Computed values

Within DFT (r2SCAN), orthorhombic B₂Be₂O₅ (Ima2) is found to have a cell volume (Z = 4) of 298.8 Å³ and a volume per atom of 8.300 Å³. Within DFT (r2SCAN), tetragonal intermetallic Sc₄MoRu₅ (P4/mmm) is found to have a cell volume of 159.6 Å³ and a number of formula units Z of 1. Within DFT (r2SCAN), cubic AgCo₃Ru₄O₁₂ (silver cobalt ruthenium oxide) (Im3̄) is found to have a cell volume of 406.0 Å³ and a number of atoms in the cell of 40. Within PBE+U, hexagonal Cs₂O₁₂TeW₃ (P6₃) is found to have a cell volume of 614.9 Å³ and a number of formula units Z of 2. tetragonal intermetallic Sr₂MgGa₇ (P4̄m2) was studied in PET-OMat-S (machine-learned potential), where its cell volume (10 atoms) equals 222.9 Å³. Within r2SCAN+rVV10, monoclinic Y₂TiSnO₆ (yttrium titanium tin oxide) (P2₁/m) is found to have a cell volume (20 atoms) of 295.4 Å³ and a volume per atom of 14.77 Å³. Within EAM (force field), orthorhombic ordered W₀.₆Mo₀.₄ (Fmmm) is found to have a cell volume of 316.9 Å³ and a number of atoms in the cell of 20. Within DFT (r2SCAN), monoclinic Cu₄GeMg₂S₈Si (Pm) is found to have a cell volume of 303.3 Å³ and a number of formula units Z of 1. Within hybrid DFT (HSE06), CuAgGa2Se4 (I-4) is found to have a cell volume (Z = 2) of 377.3 Å³. cubic SnGe (tin germanide) (F4̄3m) was studied in DFT (PBEsol), where its cell volume equals 228.8 Å³ and its number of formula units Z equals 4. orthorhombic SrGaSi (strontium gallium silicide) (Pmmm) was studied in DFT (r2SCAN), where its cell volume (Z = 2) equals 143.3 Å³ and its volume per atom equals 23.89 Å³. Within DFT (r2SCAN), tetragonal intermetallic Sc₄HfRu (P4/mmm) is found to have a cell volume (Z = 1) of 131.6 Å³ and a volume per atom of 21.93 Å³. Within DFT (r2SCAN), tetragonal intermetallic CaZn₆Al (P4/mmm) is found to have a cell volume of 145.0 Å³ and a number of atoms in the cell of 8. Within PET-OMAD-S (machine-learned potential), La2IrRhB2N2 (P-4m2) is found to have a cell volume of 111.4 Å³ and a number of formula units Z of 1. rhombohedral NiTiO₃ (nickel titanium oxide) (R3̄) was studied in DFT (PBEsol), where its cell volume (hexagonal axes, Z = 12) equals 591.7 Å³. monoclinic ordered Sc₀.₅In₀.₂₅Al₀.₂₅N (P2/m) was studied in DFT (PBE), where its cell volume equals 89.61 Å³, its number of atoms in the cell equals 8 and its volume per atom equals 11.20 Å³. W8Pd (I4/mmm) was studied in HISS, where its cell volume equals 282.5 Å³ and its number of atoms in the cell equals 18. Within DFT (r2SCAN), monoclinic Na₂BaMo₂O₈ (sodium barium molybdenum oxide) (C2/c) is found to have a cell volume of 801.8 Å³ and a number of atoms in the cell of 52. monoclinic intermetallic CoPd₇Ga₄ (Pm) was studied in DFT-LDA, where its cell volume equals 162.4 Å³ and its number of formula units Z equals 1. Within DFT (r2SCAN), Heusler MgNi₂Sn is found to have a cell volume (Z = 4) of 228.0 Å³. SrCdB2O5 (C2/c) was studied in DFT (r2SCAN), where its cell volume equals 855.4 Å³, its number of formula units Z equals 8 and its volume per atom equals 11.88 Å³. Within DFT-LDA, orthorhombic As₃In₆PSb₂ (Pmm2) is found to have a cell volume of 348.4 Å³ and a number of formula units Z of 1. Within DFT (PBEsol), Hf2TiSnO8 (Cm) is found to have a cell volume (24 atoms) of 316.9 Å³ and a volume per atom of 13.21 Å³. Within DFT (PBEsol), monoclinic TlAlF₄ (thallium aluminum fluoride) (C2/c) is found to have a cell volume of 327.4 Å³ and a number of atoms in the cell of 24. Within GFN1-xTB (tight binding), fcc Cu is found to have a cell volume (4 atoms) of 55.90 Å³. Within vdW-DF-cx, tetragonal K₂Na₂OSe (P4mm) is found to have a cell volume (6 atoms) of 136.4 Å³. Al2PAs (Ima2) was studied in DFT (PBEsol), where its cell volume equals 692.9 Å³ and its number of atoms in the cell equals 32. Pt5NiGe3Si (Amm2) was studied in DFT (r2SCAN), where its cell volume equals 308.5 Å³ and its number of atoms in the cell equals 20. Within DFT (r2SCAN), Zr3Ni4Si4 (Immm) is found to have a cell volume (22 atoms) of 311.4 Å³. Ca2Ir4InSi3 (P-4m2) was studied in AM05, where its cell volume equals 174.6 Å³, its number of formula units Z equals 1 and its volume per atom equals 17.46 Å³. Within DFT (PBEsol), monoclinic CuGaSSe (Cc) is found to have a cell volume (Z = 4) of 321.3 Å³ and a volume per atom of 20.08 Å³. monoclinic AuClCsI₂ (C2/m) was studied in DFT (PBE), where its cell volume equals 828.4 Å³ and its number of atoms in the cell equals 20.